With AM05, we obtain for Co4Ir2MoTa (Amm2) (remark: another spin order may be lower) a total magnetic moment per formula unit of 0.76 μ_B.
Calculations on AcBi2Ni2 (P4/nmm) with r²SCAN yield a total magnetic moment per formula unit of 0.00 μ_B.
Calculations on CCrN4Nb4 (R3m) with GGA-PBEsol (remark: another spin order may be lower) yield a total magnetic moment per formula unit of 2.28 μ_B.
With r²SCAN+D3(BJ)-ATM, we obtain for NbTi3CN3 (P3m1) (remark: another spin order may be lower) a total magnetic moment per formula unit of 2.34 μ_B.
With r²SCAN+rVV10, we obtain for AgMg3Pd(PO4)3 (Imma) a total magnetic moment per formula unit of 0.00 μ_B.
Calculations on Hf4TlN2 (Cmcm) with r²SCAN yield a total magnetic moment per formula unit of 0.00 μ_B.
Calculations on Fr2NaNiF6 (I4/mmm) with r²SCAN+U yield a total magnetic moment per formula unit of 1.0 μ_B.
With r²SCAN, we obtain for InAlSb2O8 (C2/c) a total magnetic moment per formula unit of 0.00 μ_B.